- Ba$_{2}$ThMn$_{2}$Sb$_{4}$ (space group C2/m, monoclinic): r2SCAN density-of-states mass of the electrons 0.42 mₑ, electron mass in the lightest direction 0.19 mₑ, electron mass in the heaviest direction 1.84 mₑ, electrons' distance to the next band at their edge 0.84 eV, density-of-states mass of the holes 1.07 mₑ, hole mass in the lightest direction 0.21 mₑ
- L12 TiPd3 (space group Pm-3m): PBEsol (remark: without LO-TO splitting) top optical phonon 219 cm-1
- Rb(AsF$_{3}$)(BF$_{4}$) (space group P-1, triclinic): r2SCAN volume 15.5 Å³/atom
- Li2Mg2PN (space group R-3m): r2SCAN+rVV10 theoretical band gap 0.00 eV
- GeSb$_{2}$Se$_{4}$, sheet, bilayer, 0° twist, Se over deeper-lying Se: LDA density of states within about 0.2 eV of the Fermi level 0.122 states/eV per atom
- AgYOS (space group Pmm2, orthorhombic): SevenNet-0+D3(BJ) (machine-learned potential) shear modulus (Hill average) 25.29 GPa, Young's modulus (Hill average) 68.58 GPa, Poisson's ratio (Hill average) 0.356, longitudinal speed of sound in a polycrystal 4.547 km/s, transverse speed of sound in a polycrystal 2.150 km/s, elastic Debye temperature 271.9 K
- rutile-type zirconium(IV) oxide (space group P4$_{2}$/mnm, tetragonal), (001) surface plane, 9.7 Å slab: rigid-ion Morse (force field) surface energy 2.95 J/m2; vs observed: ZrO2 (monoclinic, P21/c): mean surface energy = 2.9 J/m² (surface enthalpy, hydrated surface, averaged over facets, calorimetry on nanoparticles)
- BaAtI (space group P4/nmm): G0W0 with spin-orbit coupling theoretical band gap 3.99 eV
- Ga$_{5}$Si$_{11}$As$_{4}$ (space group P-4m2, tetragonal): r2SCAN energy of formation -0.15 eV/atom
- Cs$_{3}$Pb$_{2}$F$_{7}$ (space group Pnma, orthorhombic): a symmetry test for piezoelectricity size of the longitudinal piezoelectric coefficient d along c 0.0 pC/N, largest coupling of a longitudinal thickness vibration 0.0 %, largest longitudinal piezoelectric strain coefficient 0.0 pC/N, largest longitudinal piezoelectric stress coefficient 0.00 C/m², largest transverse coefficient e31,f of a clamped film 0.00 C/m², largest longitudinal piezoelectric voltage coefficient 0 mV m/N
- TaNi2TeSe (space group Pnma): r2SCAN+rVV10 density 9.08 g/cm³, energy above competing phases -7 meV/atom, cohesive energy 5.18 eV/atom, states at Fermi level 0.52 per eV per atom
- P$_{2}$S$_{2}$BrCl (space group Pm, monoclinic): r2SCAN+D4 volume 28.3 Å³/atom